Computed values

Compound & Space group & Case & Functional & Remark & Result & experiment \\
\hline
wurtz-kesterite Li2ZnSnSe4 & - & Li vacancy defect, under growth conditions most conducive to the defect, on the 2a site at (0.25, 0.34, 0.76) & r²SCAN with HSE06 band edges & further charges may be stable & E_form at the VBM (q = 0) 1.10 eV; E_form at the VBM (q = -1) 1.83 eV & - \\
Ba4Sc3O10(1 0 3) slab & I4/mmm, no. 139 & top layer O, then O, ScO and Ba & r²SCAN & - & work function 5.1 eV & - \\
Rb3AcBi2S6 & C2/m, no. 12 & - & HSE & - & calculated VBM–CBM gap 3.0 eV & - \\
bismuth diselenide (BiSe2) & C2/m, no. 12 & - & r²SCAN+rVV10 & - & Bi 6s orbital occupancy per atom 1.9; occupied Bi 6s band center relative to the valence band maximum -10.44 eV; Bi 6p orbital occupancy per atom 2.4; Se 4p orbital occupancy per atom 4.4; occupied Se 4p band center relative to the valence band maximum -2.54 eV & - \\
Hg2ZnS3 & Cmc21, no. 36 & - & r²SCAN+rVV10 & the crystal is unstable & energy change ΔE on losing sulfur as a solid 0.39 eV per S atom & - \\
Hf3NiGe3(2 0 -1) slab & C2/m, no. 12 & spin-restricted & r²SCAN & - & work function 4.4 eV & - \\
NbRhGe & F-43m, no. 216 & uniaxial [110] strain of +0.5% & MS0 & - & calculated minimum vertical band gap 1.234 eV & - \\
Na4Ni5O10 & P-1, no. 2 & - & r²SCAN+U & - & E_above_hull 0.0 meV per atom; volumetric mass density 4.70 g/cm³ & - \\
Mg3IrO6 & R-3, no. 148 & - & r²SCAN & without LO-TO splitting & highest-frequency Γ mode without LO–TO splitting 781 cm⁻¹ & - \\
YRhAgAu & Pmmm, no. 47 & - & r²SCAN & - & real part of the dielectric constant at a wavelength of 633 nm 1.0; imaginary part of the dielectric function at 633 nm 25 & - \\
ErHP4O12 & P21/c, no. 14 & - & r²SCAN & - & incompressibility 39 GPa & - \\
Zr3CoNiPdAl3 & P-6, no. 174 & - & r²SCAN & - & formation energy per atom -0.7 eV atom⁻¹ & - \\
Na4PrEr3S8 & R-3m, no. 166 & - & HSE & 4f levels left out & calculated VBM–CBM gap 3.2 eV & - \\
Sr3PdAs2 & Pnma, no. 62 & - & r²SCAN+rVV10 & - & E_above_hull 7 meV per atom; cohesive energy E_c 3.93 eV atom⁻¹; volumetric mass density 5.22 g/cm³ & - \\
TaFeRhPt & Pmmm, no. 47 & - & r²SCAN & - & spectral position of the reflectivity minimum 390 nm; reflectance at the dip 57 % & - \\
Sc2SbSe & Pnma & - & r²SCAN & - & free-carrier plasma frequency 2.06 eV; root-mean-square Fermi velocity 2.96 ×10⁵ m/s; ρ_0 × λ 35.8 ×10⁻¹⁶ Ω m²; lowest free-carrier plasma energy 1.51 eV; ħω_p (max) 2.36 eV; best-axis ρλ 26.4 ×10⁻¹⁶ Ω m² & - \\
Mg3MnTe4 & Pmn21, no. 31 & at a temperature of 300 K & r²SCAN+rVV10 & - & a-axis phonon thermal conductivity κ_ph 8.4 W/mK; lattice thermal conductivity along [010] 8.6 W/mK; phonon thermal conductivity parallel to c 9.4 W/mK & - \\
Ba2CaO2F2 & I4/mmm & - & HSE & - & calculated VBM–CBM gap 4.3 eV & - \\
bismuth copper oxyselenide (BiCuOSe) & P4/nmm, no. 129 & - & AM05 & - & G_iso 34.4 GPa; polycrystalline Young's modulus E 90.9 GPa; polycrystalline Poisson's ratio ν 0.320; C11 150 GPa; C12 67.3 GPa; C13 61.3 GPa & Young's modulus 76.5 GPa (tetragonal, ZrSiCuAs type), Poisson's ratio 0.25 \\
Pd3CuZn4 & P4/mmm, no. 123 & - & r²SCAN & - & shortest Cu–Zn bond length 2.53 Å; shortest Pd–Zn bond length 2.62 Å & - \\
Ta2W4Ru & R-3m, no. 166 & - & GGA-PBEsol & - & lowest zone-centre optic mode frequency (negative when imaginary) 130.4 cm⁻¹; phonon contribution to the basal-plane electrical resistivity at 300 K 21.92 μΩ-cm; phonon contribution to the c-axis resistivity at 300 K 12.67 μΩ-cm; λ 0.427; mean free path of electrons at 300 K 7.224 nm & - \\
Ca2HfO4 & Pbam, no. 55 & N-on-O substitution, 4g (0.23, 0.04, 0), in the defect's most favourable growth limit & r²SCAN with HSE06 band edges & - & formation energy for E_F in the middle of the band gap 1.29 eV & - \\
KBa2O6Cl & R-3m & - & GGA-PBEsol & - & Voigt–Reuss–Hill shear modulus 43.74 GPa; Hill Young's modulus E_H 113.4 GPa; median ħω of optical transitions 9.142 eV; ν_H 0.297; longitudinal sound velocity v_l (polycrystalline) 5.318 km/s & - \\
TiIr0.75Zn2.25 & Pm-3m, no. 221 & disordered solid solution & r²SCAN & - & formation energy per atom -0.4 eV atom⁻¹ & - \\